Calculated properties

| Compound | Space group | System | Theory | Remark | Top optical phonon [cm⁻¹] |
|---|---|---|---|---|---|
| BaSrCa₂Zn₄Si₄ | C2/m | - | PET-MAD-S 1.6 (machine-learned potential) | without LO-TO splitting | 311 |
| Al₃AsSb₂ | Imm2 | - | GGA-PBEsol | without LO-TO splitting | 342 |
| BeZn₄S₅ | I4̄m2 | - | PET-MAD-S 1.6 (machine-learned potential) | without LO-TO splitting | 570 |
| Ta₂PtPd | Cmmm | under biaxial strain of +1.5% in the (001) plane | PET-OMat-S (machine-learned potential) | without LO-TO splitting | 175 |
| Mg₂GaBiO₆ | R3 | - | MACE-MPA-0 (machine-learned potential) | without LO-TO splitting | 579 |
| SrCu₄Sn | F4̄3m | - | PET-OMAD-S (machine-learned potential) | without LO-TO splitting | 217 |
| Ti₂Ru₇ | Fmmm | - | SevenNet-l3i5 (machine-learned potential) | without LO-TO splitting | 284 |
| B2 CsAu | - | - | r²SCAN | without LO-TO splitting | 57 |
| Zr2NiGe | P21/m | - | r²SCAN | without LO-TO splitting | 239 |
| Li₄P₂O₇ | P1̄ | - | r²SCAN | without LO-TO splitting | 1196 |
| ZrTiPd | P4/nmm | under biaxial strain of -0.8% in the (001) plane | r²SCAN | without LO-TO splitting | 296 |
| TiPd₂ | I4/mmm | - | GGA-PBEsol | without LO-TO splitting | 214 |